Calculated properties

NbRh2Zn (Pmmn) by r2SCAN => C11 356 GPa, C12 131 GPa, C13 179 GPa, C22 287 GPa, C23 211 GPa, C33 315 GPa
HoCuW2O8 (P2/c, no. 13) by r2SCAN => C11 241 GPa, C12 72.7 GPa, C13 113 GPa, C22 120 GPa, C23 74.4 GPa, C33 215 GPa
LiBr·H2O (Cmcm, no. 63) by r2SCAN => C44 16.4 GPa, C55 15.9 GPa, C66 11.6 GPa
Mo2Si4O7(PO4)4 (P-1, no. 2) by r²SCAN+U => C11 121 GPa, C12 17.4 GPa, C13 28.3 GPa, C22 57.1 GPa, C23 -7.0 GPa, C33 80.4 GPa
Co2Ni2Pt (C2/m, no. 12) by r2SCAN => C46 -20.6 GPa
G-phase Zr6Co16Ge7 by r2SCAN => C11 320 GPa, C12 103 GPa, C44 97.5 GPa
CaInSn2Te4 (P2/m) by r²SCAN+rVV10 => C11 68.9 GPa, C12 27.1 GPa, C13 36.9 GPa, C22 70.6 GPa, C23 36.6 GPa, C33 65.3 GPa
ScNiBC (P4/nmm, no. 129) by r2SCAN => C11 322 GPa, C12 118 GPa, C13 115 GPa, C33 342 GPa, C44 90.2 GPa, C66 153 GPa
La6P5F (C2/m, no. 12) by r²SCAN+rVV10 => C44 54.1 GPa, C55 55.6 GPa, C66 41.6 GPa, C15 -17.4 GPa, C25 16.5 GPa, C35 0.4 GPa
C12H12N2O3 (P-1, no. 2) by r²SCAN+rVV10 => C24 0.1 GPa, C25 -0.9 GPa, C26 -0.6 GPa, C34 2.0 GPa, C35 -2.0 GPa, C36 1.3 GPa
Sr2W2N5 (C2/m) by r2SCAN => C11 155 GPa, C12 127 GPa, C13 55.3 GPa, C22 251 GPa, C23 106 GPa, C33 156 GPa
Ga2SeS2 (Cc, no. 9) by r2SCAN => C11 57.1 GPa, C12 16.8 GPa, C13 19.8 GPa, C22 56.9 GPa, C23 25.4 GPa, C33 113 GPa
CaLu2O4 (Pnma, no. 62) by r2SCAN => C11 178 GPa, C12 77.8 GPa, C13 53.6 GPa, C22 315 GPa, C23 85.3 GPa, C33 261 GPa
CaIrAl4Si2 (P4/mmm) by r2SCAN => C11 178 GPa, C12 61.0 GPa, C13 64.1 GPa, C33 183 GPa, C44 63.7 GPa, C66 51.3 GPa
C15H11N3O3 (Cc, no. 9) by r²SCAN+rVV10 => C46 -0.3 GPa
Ba2CaAu2 (P4/mbm) by r2SCAN => C11 38.2 GPa, C12 21.8 GPa, C13 25.7 GPa, C33 46.3 GPa, C44 16.3 GPa, C66 11.6 GPa
Mg3SeS2 (Cc, no. 9) by r2SCAN => C11 89.9 GPa, C12 42.6 GPa, C13 36.1 GPa, C22 89.7 GPa, C23 36.4 GPa, C33 95.9 GPa
TbBi2O4Cl (P4/mmm, no. 123) by r2SCAN => C11 181 GPa, C12 95.8 GPa, C13 31.7 GPa, C33 90.3 GPa, C44 22.5 GPa, C66 90.6 GPa
CH3Cl (Cmc21) by r²SCAN+rVV10 => C44 9.7 GPa, C55 8.3 GPa, C66 3.8 GPa
CaCoRhP2 (I-4m2) by r2SCAN => C11 250 GPa, C12 70.5 GPa, C13 66.4 GPa, C33 186 GPa, C44 89.1 GPa, C66 72.6 GPa
Sr2Cu2Zn3 (C2/m, no. 12) by r2SCAN => C11 82.5 GPa, C12 33.7 GPa, C13 23.8 GPa, C22 90.6 GPa, C23 53.7 GPa, C33 84.1 GPa
ScPdP (Pnma) by r2SCAN => C11 206 GPa, C12 106 GPa, C13 86.4 GPa, C22 240 GPa, C23 112 GPa, C33 269 GPa
Np(PO4)F (P2_1/c, no. 14) by r2SCAN => C46 0.3 GPa
Mg6PdAu5 (Immm, no. 71) by r2SCAN => C11 158 GPa, C12 85.5 GPa, C13 42.5 GPa, C22 114 GPa, C23 84.0 GPa, C33 157 GPa
BaMg2IrZn (P4/mmm, no. 123) by r2SCAN => C11 125 GPa, C12 15.7 GPa, C13 23.2 GPa, C33 136 GPa, C44 11.7 GPa, C66 6.4 GPa
TiNiCuIn (F-43m, no. 216) by r2SCAN => C11 185 GPa, C12 133 GPa, C44 82.5 GPa
C24H44Cu2O10 (P-1) by r²SCAN+rVV10 => C11 22.7 GPa, C12 7.1 GPa, C13 6.2 GPa, C22 15.4 GPa, C23 4.0 GPa, C33 11.0 GPa
chalcopyrite MgSiP2 (I-42d, no. 122) by r2SCAN => C11 129 GPa, C12 54.0 GPa, C13 66.1 GPa, C33 88.8 GPa, C44 56.3 GPa, C66 43.0 GPa
La2Al3Si4 (Cmce) by r2SCAN => C11 115 GPa, C12 51.4 GPa, C13 49.9 GPa, C22 155 GPa, C23 53.2 GPa, C33 136 GPa
Sr2PdAl (R3m) by r²SCAN+rVV10 => C11 47.8 GPa, C12 30.7 GPa, C13 13.8 GPa, C33 25.2 GPa, C44 6.9 GPa, C14 2.6 GPa
La8RuRh3 (C222) by r2SCAN => C11 51.7 GPa, C12 18.3 GPa, C13 26.5 GPa, C22 42.2 GPa, C23 21.2 GPa, C33 62.1 GPa
CeIr2B2 (Fddd, no. 70) by r2SCAN => C11 224 GPa, C12 149 GPa, C13 193 GPa, C22 341 GPa, C23 120 GPa, C33 262 GPa